Simulation summary

amorphous Zr54Cu28Al18 by r²SCAN (remark: a learned potential made the glass) → DOS at the Fermi level 0.82 per eV per atom, γ$_{bare}$ 2.3 ×10⁻⁴ k_B/K per atom
MoO$_2$F in Cm, monoclinic by r2SCAN+U → DOS at the Fermi level 0.12 per eV per atom, bare electronic specific heat coefficient γ 1.16 mJ/(mol K²), D$_{calc}$ 4.20 g/cm³
amorphous Ti39Zr32W29 by r²SCAN (remark: a learned potential made the glass; some cells are partly ordered) → DOS at the Fermi level 1.1 per eV per atom, γ$_{bare}$ 3.0 ×10⁻⁴ k_B/K per atom
a-TiWB (atomic ratio Ti:W:B = 64:6:30) by r²SCAN (remark: a learned potential made the glass) → DOS at the Fermi level 0.78 per eV per atom, γ$_{bare}$ 2.2 ×10⁻⁴ k_B/K per atom
a-ZrWCuSi (atomic ratio Zr:W:Cu:Si = 65:14:12:9) by r²SCAN (remark: a learned potential made the glass) → DOS at the Fermi level 0.89 per eV per atom, γ$_{bare}$ 2.5 ×10⁻⁴ k_B/K per atom
a-NiZr (atomic ratio Ni:Zr = 67:33) by r²SCAN (remark: a learned potential made the glass; some cells are partly ordered) → DOS at the Fermi level 0.72 per eV per atom, γ$_{bare}$ 2.0 ×10⁻⁴ k_B/K per atom
a-MoTaNi (atomic ratio Mo:Ta:Ni = 59:29:12) by r²SCAN (remark: a learned potential made the glass; some cells are partly ordered) → DOS at the Fermi level 0.84 per eV per atom, γ$_{bare}$ 2.4 ×10⁻⁴ k_B/K per atom
a-MoWNiSi (atomic ratio Mo:W:Ni:Si = 38:18:13:31) by r²SCAN (remark: a learned potential made the glass) → DOS at the Fermi level 0.55 per eV per atom, γ$_{bare}$ 1.6 ×10⁻⁴ k_B/K per atom
a-Ni45Cu14Si18P23 by r²SCAN (remark: a learned potential made the glass) → DOS at the Fermi level 0.37 per eV per atom, γ$_{bare}$ 1.05 ×10⁻⁴ k_B/K per atom
a-NiYSi (atomic ratio Ni:Y:Si = 56:36:8) by r²SCAN (remark: a learned potential made the glass) → DOS at the Fermi level 0.67 per eV per atom, γ$_{bare}$ 1.9 ×10⁻⁴ k_B/K per atom
a-W$_7$Si$_2$P by r²SCAN (remark: a learned potential made the glass) → DOS at the Fermi level 0.53 per eV per atom, γ$_{bare}$ 1.4 ×10⁻⁴ k_B/K per atom
a-LaTi by r²SCAN (remark: a learned potential made the glass; the alloy has partly unmixed) → DOS at the Fermi level 1.3 per eV per atom, γ$_{bare}$ 3.6 ×10⁻⁴ k_B/K per atom
a-TiZrWB (atomic ratio Ti:Zr:W:B = 32:26:24:18) by r²SCAN (remark: a learned potential made the glass) → DOS at the Fermi level 0.82 per eV per atom, γ$_{bare}$ 2.3 ×10⁻⁴ k_B/K per atom
a-NiSiBP (atomic ratio Ni:Si:B:P = 66:8:15:11) by r²SCAN (remark: a learned potential made the glass) → DOS at the Fermi level 0.45 per eV per atom, γ$_{bare}$ 1.3 ×10⁻⁴ k_B/K per atom
amorphous Ni48Zr27P25 by r²SCAN (remark: a learned potential made the glass) → DOS at the Fermi level 0.54 per eV per atom, γ$_{bare}$ 1.6 ×10⁻⁴ k_B/K per atom
SrEu$_2$NpO$_6$ in C2/m, monoclinic by r2SCAN+U → DOS at the Fermi level 1.03 per eV per atom, bare electronic specific heat coefficient γ 24.2 mJ/(mol K²), D$_{calc}$ 7.44 g/cm³, D(E$_F$) with spin-orbit interaction 1.17 per eV per atom
RbCe$_2$O$_4$ in Cmcm, orthorhombic by r2SCAN+U → DOS at the Fermi level 1.18 per eV per atom, bare electronic specific heat coefficient γ 19.53 mJ/(mol K²), D$_{calc}$ 5.79 g/cm³
glassy TaN (atomic ratio Ta:N = 67:33) by r²SCAN (remark: a learned potential made the glass; some cells are partly ordered) → DOS at the Fermi level 0.43 per eV per atom, γ$_{bare}$ 1.2 ×10⁻⁴ k_B/K per atom
a-NiW (atomic ratio Ni:W = 57:43) by r²SCAN (remark: a learned potential made the glass; some cells are partly ordered) → DOS at the Fermi level 0.84 per eV per atom, γ$_{bare}$ 2.4 ×10⁻⁴ k_B/K per atom
Sm$_2$ReC$_2$ in Pnma, orthorhombic by r²SCAN (remark: 4f levels left out) → DOS at the Fermi level 0.37 per eV per atom, bare electronic specific heat coefficient γ 4.30 mJ/(mol K²), D$_{calc}$ 9.64 g/cm³, D(E$_F$) with spin-orbit interaction 0.35 per eV per atom
FrAm2Cl8 in C2/m by r2SCAN+rVV10 → DOS at the Fermi level 0.64 per eV per atom, bare electronic specific heat coefficient γ 16.5 mJ/(mol K²), D$_{calc}$ 5.57 g/cm³, formation energy with SOC -2.236 eV per atom, D(E$_F$) with spin-orbit interaction 0.85 per eV per atom
a-CuZr (atomic ratio Cu:Zr = 59:41) by r²SCAN (remark: a learned potential made the glass) → DOS at the Fermi level 0.73 per eV per atom, γ$_{bare}$ 2.0 ×10⁻⁴ k_B/K per atom
amorphous Zr67W28Al5 by r²SCAN (remark: a learned potential made the glass; some cells are partly ordered) → DOS at the Fermi level 0.97 per eV per atom, γ$_{bare}$ 2.8 ×10⁻⁴ k_B/K per atom
NdYbSe3 in Cmcm by r2SCAN+rVV10 → DOS at the Fermi level 0.31 per eV per atom, bare electronic specific heat coefficient γ 3.65 mJ/(mol K²), D$_{calc}$ 7.05 g/cm³, net magnetic moment excluding Nd 4f moments 0.00 μB per formula unit